{"formula": "Pm-3m CsHgF3(110) on C2/c ZrMo2O8(001)", "xc": "r²SCAN+rVV10", "work of separation [J/m^2]": 0.860, "shortest distance across the interface [angstrom]": 2.04, "interface dipole potential step ΔV [eV]": -0.834}
{"formula": "EuAuIn2", "sg": "Cmcm", "case": "(021) surface, ending in Eu over In", "xc": "r2SCAN", "surface energy σ [J/m^2]": 0.8}
{"formula": "TiBa2S4", "sg": "P21/m, monoclinic", "case": "S vacancy (V(S)), 4f site at (-0.01, 0.01, 0.72)", "xc": "r²SCAN+rVV10 with HSE06 band edges", "remark": "further charges may be stable", "number of unpaired electrons per defect of charge +2": 0.00, "number of unpaired electrons per defect of charge +1": 1, "number of unpaired electrons per defect of charge 0": 0.00}
{"formula": "C10H8Br2CuN2", "sg": "C2/c", "xc": "r²SCAN+rVV10", "46 component of the elastic stiffness tensor in Voigt notation [GPa]": 1.8}
{"formula": "LaHf", "sg": "Pm-3m", "xc": "HSE06", "V/N [Å³/atom]": 29}
{"formula": "Cu2GeO3", "sg": "Cc, monoclinic", "xc": "r2SCAN", "V/N [Å³/atom]": 12}
{"formula": "HfPt3S3Se5", "sg": "Pm", "xc": "r²SCAN+rVV10", "remark": "doubtful: it includes the strain energy of another functional's geometry", "E_form [eV atom⁻¹]": -0.7}
{"formula": "C9H15NO2", "sg": "P1, triclinic", "xc": "r²SCAN+rVV10", "shear modulus [GPa]": 4.7, "Young's modulus of elasticity [GPa]": 12.4, "Poisson ratio": 0.33, "density [g/cm³]": 1.27, "B [GPa]": 11.5, "AU": 3.3}
{"formula": "Ag3MgSr4", "sg": "Pmm2, orthorhombic", "xc": "r2SCAN", "plasma frequency ωp [eV]": 3.73, "square root of the mean-square Fermi velocity [×10⁵ m/s]": 5.63, "ρλ [×10⁻¹⁶ Ω m²]": 21.4, "ωp,min [eV]": 3.11, "ωp,max [eV]": 4.43, "ρλ product along the best axis [×10⁻¹⁶ Ω m²]": 15.6}
{"formula": "CdCl2-type nickel(II) chloride", "sg": "R-3m, rhombohedral", "case": "at 300 kelvin", "xc": "r²SCAN+U+rVV10", "50% quantile of the κL-weighted phonon frequency distribution for a 100 nm grain size [cm-1]": 102, "90% quantile of the κL-weighted phonon frequency distribution for a 100 nm grain size [cm-1]": 186}
{"formula": "Ru3Ti2Zr (110) surface", "sg": "P4/mmm, tetragonal", "case": "film thickness 6.6 Å", "xc": "PET-MAD-S 1.6 (machine-learned potential)", "surface energy σ [J/m^2]": 2.6}
{"formula": "Ba2Te2O5", "sg": "Pm, monoclinic", "xc": "r2SCAN", "powder SHG coefficient [pm/V]": 5.28, "maximum second-order NLO coefficient d for co-polarized fundamental and SH waves [pm/V]": 11.7, "Miller's delta [pm/V]": 0.213}